Crystal & Method & Long-wavelength refractive index & Electronic dielectric constant & n(589 nm) & Photon energy at which the direct absorption coefficient reaches 1 μm⁻¹ [eV] & Theoretical absorption edge offset above E$_g$ [eV] & Photon energy at which the direct absorption coefficient reaches 10 μm⁻¹ [eV] \\
\hline
Nowotny–Juza lithium zinc phosphide & r2SCAN shifted to the HSE06 gap & 2.90 & 8.41 & 3.18 & 2.62 & 0.73 & 3.18 \\